r2SCAN+rVV10 gives amorphous Ti76La24 oxide (remark: a learned potential made the glass) a vibrational entropy at 300 K of 2.27 k_B per atom and a ZPVE of 70.4 meV atom⁻¹.

PBEsol+DMFT gives W2VS3Se3 [Cm, #8] (+3% biaxial strain in the (100) plane) a coefficient of the T-linear term in the electronic heat capacity of 12.168 mJ/(mol K²).